Simulation summary

r²SCAN run on Sc6CuAl3 in #11 finished: resistivity–mean free path product along the worst axis = 50.4 ×10⁻¹⁶ Ω m², spin polarization P of the electric current = 3 %
r²SCAN run on YNiAuSi2 in #119 finished: resistivity–mean free path product along the worst axis = 15.9 ×10⁻¹⁶ Ω m²
r²SCAN run on ZrTi2Ni2 in P4/mbm finished: resistivity–mean free path product along the worst axis = 25.2 ×10⁻¹⁶ Ω m²
r²SCAN run on Y3Rh2Cu in #164 finished: resistivity–mean free path product along the worst axis = 16.2 ×10⁻¹⁶ Ω m²
r2SCAN+rVV10 run on Pd3PtSe8 in #166 finished: resistivity–mean free path product along the worst axis = 79.8 ×10⁻¹⁶ Ω m²
r²SCAN run on Sc5IrAl4 in P4/mmm finished: resistivity–mean free path product along the worst axis = 34.9 ×10⁻¹⁶ Ω m²
r²SCAN run on Y3Ag4Ga2 in C2/m finished: resistivity–mean free path product along the worst axis = 19.1 ×10⁻¹⁶ Ω m²
r²SCAN run on YMgNi2 in #38 finished: resistivity–mean free path product along the worst axis = 31.0 ×10⁻¹⁶ Ω m²